Q: What does r2SCAN+D3 give for C2H4O2Se2 in P21?
A: The net spin moment is 0.0 Bohr magnetons per atom.

Task: estimate the r2SCAN+U result for MnCoAc2O6 in P-1.
Answer: net spin moment 0.6 Bohr magnetons per atom

Q: What does r²SCAN give for CaPdF4 in I41/a?
A: The net spin moment is 0.0 Bohr magnetons per atom.

Task: estimate the r²SCAN result for CdTi in P4/mmm.
Answer: net spin moment 0.6 Bohr magnetons per atom

Task: estimate the HSE06 result for TlRbO2 in R-3m.
Answer: net spin moment 0.0 Bohr magnetons per atom

Task: estimate the HSE06 result for TaTlF6 in Fm-3m.
Answer: net spin moment 0.0 Bohr magnetons per atom

Q: What does HSE06 give for monoclinic lithium zirconium oxide in C2/c?
A: The net spin moment is 0.0 Bohr magnetons per atom.

Task: estimate the r²SCAN result for AuMn in P4/mmm.
Answer: net spin moment 0.0 Bohr magnetons per atom

Task: estimate the r2SCAN+rVV10 result for barium hexafluoroplumbate(IV) in R-3.
Answer: net spin moment 0.0 Bohr magnetons per atom

Q: What does r2SCAN+U give for UOCl in P4/nmm?
A: The net spin moment is 0.0 Bohr magnetons per atom.

Q: What does r2SCAN+rVV10 give for potassium hexafluoroiodate(V) in R-3?
A: The net spin moment is 0.0 Bohr magnetons per atom.

Task: estimate the r2SCAN+rVV10 result for ordered Rb0.5K0.5Br in R-3m.
Answer: net spin moment 0.0 Bohr magnetons per atom

Q: What does r²SCAN give for Ta4GdC5 in R-3m?
A: The net spin moment is 0.7 Bohr magnetons per atom.

Q: What does PBE give for NbCsI3 in P63/mmc?
A: The net spin moment is 0.4 Bohr magnetons per atom.

Q: What does PBE give for SmCsGeS4 in P21 (remark: 4f moments left out)?
A: The net spin moment is 0.0 Bohr magnetons per atom.

Task: estimate the r²SCAN result for Ag2RbP4 in I4/mmm.
Answer: net spin moment 0.0 Bohr magnetons per atom